First-principles data

Rb₂NaBa₂BiI₄ in No. 10 was studied in r²SCAN, where its net magnetization equals 0.00 μ_B/atom.